Computed values

Formula; Space group; Functional; Depth of the other spin channel's band edge below the valence band maximum [eV]; Conduction band edge splitting ΔE_c between spin channels [eV]
CeBN2; P-1; r2SCAN meta-GGA; 2.22; 0.20
Cl6 Li2 Mn1; P2₁/c; r2SCAN+U; 0.01; 1.80
H4 La1 N12 P6; Aem2; r2SCAN meta-GGA; 4.22; 0.21
Cl8 Cr1 Na5; Cmmm; r2SCAN+U+rVV10; 0.09; 1.35